When orthorhombic Cd₃Pb₂Se₅ [Imm2] is calculated with vdW-DF-cx (remark: doubtful: it relaxed to a cell whose proportions differ from the given one's by over 8%), the cell volume (Z = 2) is 625.9 Å³.

When trigonal CSi₅ [P3m1] is calculated with GFN1-xTB (tight binding), the unit-cell volume is 109.8 Å³ and the number of atoms in the cell is 6.

When orthorhombic Sn₂SiGe₂ [Imm2] is calculated with SOGGA11, the unit cell volume is 533.7 Å³ and the number of formula units Z is 4.

We ran HSE06+D3 on NaCuBe2As2 [R-3m] and found that its unit cell volume (hexagonal axes) is 270.9 Å³, its number of atoms in the cell is 18 and its volume per atom is 15.05 Å³.

We ran r2SCAN+U on triclinic NiCrO₃ [P1̄] and found that its cell volume V (Z = 2) is 95.90 Å³.

We ran DFT (r2SCAN) on hexagonal Ti₅GeC₂N₂ [P6₃/mmc] and found that its unit cell volume is 221.6 Å³, its number of formula units Z is 2 and its volume per atom is 11.08 Å³.

We ran SevenNet-l3i5 (machine-learned potential) on hexagonal HfNbC₂ [P6̄m2] and found that its cell volume (Z = 1) is 47.80 Å³.

We ran PBE+U on Cr2S3O10 [P21/m] and found that its cell volume is 438.9 Å³, its number of formula units Z is 2 and its volume per atom is 14.63 Å³.

When rhombohedral Au₃TeO₃F₃ [R3] is calculated with r2SCAN+rVV10, the unit cell volume (hexagonal axes, 30 atoms) is 467.8 Å³ and the volume per atom is 15.59 Å³.

We ran PET-OMAD-S+D3(BJ) (machine-learned potential) on triclinic C₆H₈N₁₀O₁₀ [P1̄] and found that its conventional cell volume (34 atoms) is 337.2 Å³ and its volume per atom is 9.918 Å³.

When SmScO3 [Pnma] is calculated with DFT (PBEsol), the unit cell volume (20 atoms) is 248.8 Å³.

We ran r2SCAN-L on tetragonal Mo₂N (dimolybdenum nitride) [P4₂/mnm] and found that its volume of the conventional unit cell is 75.12 Å³, its number of formula units Z is 2 and its volume per atom is 12.52 Å³.

We ran DFT (r2SCAN) on orthorhombic VAlF₅ [Immm] and found that its unit cell volume is 166.2 Å³ and its number of formula units Z is 2.

We ran DFT (r2SCAN) on triclinic Ga₃V₈Mo₄S₂₄ [P1] and found that its unit cell volume (39 atoms) is 691.5 Å³ and its volume per atom is 17.73 Å³.

When monoclinic Mg₂GeSiN₄ [Pc] is calculated with hybrid DFT (HSE06), the conventional cell volume is 178.1 Å³ and the number of formula units Z is 2.

We ran DFT (r2SCAN) on tetragonal ScNiAl₅ [P4/mmm] and found that its volume of the conventional unit cell (7 atoms) is 112.2 Å³.

When WPtCu [P4/nmm] is calculated with PET-OMat-S (machine-learned potential), the volume of the conventional unit cell is 86.98 Å³, the number of formula units Z is 2 and the volume per atom is 14.50 Å³.

When cubic Mg₃ZnO₄ [Pm3̄m] is calculated with DFT (r2SCAN), the volume of the unit cell is 75.30 Å³ and the number of formula units Z is 1.

When tetragonal Cu₃Ni [I4/mmm] is calculated with DFT (r2SCAN), the cell volume V (Z = 2) is 89.01 Å³ and the volume per atom is 11.13 Å³.

When trigonal CuBe₃AlO₅ [P3m1] is calculated with r2SCAN+U, the conventional cell volume (10 atoms) is 80.20 Å³ and the volume per atom is 8.020 Å³.

When CdZnTe2 [Pna21] is calculated with PET-MAD-S 1.6 (machine-learned potential), the volume of the conventional unit cell is 506.8 Å³, the number of atoms in the cell is 16 and the volume per atom is 31.67 Å³.

When triclinic Li₂CaMgBr₅Cl [P1] is calculated with DFT (PBEsol), the cell volume V is 245.7 Å³ and the number of formula units Z is 1.

We ran HISS on tetragonal HfZrMoZn [P4mm] and found that its unit cell volume (Z = 1) is 74.54 Å³ and its volume per atom is 18.64 Å³.

When orthorhombic Mg₃YLu₂Pd₂Au [Amm2] is calculated with DFT (PBEsol), the unit cell volume (18 atoms) is 374.0 Å³.

We ran DFT (r2SCAN) on triclinic ordered Mg₀.₅Cd₀.₂₅Zn₀.₂₅S [P1] and found that its unit cell volume is 538.5 Å³ and its number of atoms in the cell is 24.

When MgCdIn4O8 [F-43m] is calculated with DFT (r2SCAN), the conventional cell volume is 748.9 Å³ and the number of formula units Z is 4.

When ScPd6Cu5 [Cmmm] is calculated with DFT (r2SCAN), the cell volume (24 atoms) is 331.2 Å³.

We ran DFT (PBE) on ZnSe [P42/mnm] and found that its unit cell volume (Z = 4) is 199.2 Å³.

When CuAu-ordered CuInTe2 [P-4m2] is calculated with r2SCAN+rVV10, the volume of the conventional unit cell (4 atoms) is 119.4 Å³.

When KWSbO6 [Ima2] is calculated with r2SCAN+rVV10, the volume of the conventional unit cell is 541.8 Å³ and the number of atoms in the cell is 36.

We ran DFT (PBEsol) on V3Cr2B6 [Cmmm] and found that its unit cell volume (22 atoms) is 181.5 Å³.

We ran DFT (LDA) on monoclinic ordered PbGeTe₀.₅Se₁.₅ [Cm] and found that its volume of the unit cell (16 atoms) is 423.7 Å³.